DFT results

We ran r²SCAN on tetragonal MoSnTi (space group No. 139) and found that its electronic density of states at the Fermi level N(E$_{F}$) is 0.85 per eV per atom.
We ran r²SCAN on monoclinic C$_{4}$Hf$_{2}$Ti$_{3}$ (space group No. 12) (remark: metallic, and in good metals electrons carry most of the heat) and found that its Pugh's ratio B/G is 1.33, its P-wave velocity V$_{P}$ is 7.01 km s⁻¹, its sound velocity v$_{T}$ (shear mode) is 4.30 km s⁻¹, its Debye sound velocity v$_{D}$ is 4.75 km s⁻¹, its T$_{Debye}$ is 613 K and its minimum lattice thermal conductivity κ$_{min}$ is 1.6 W/(m K).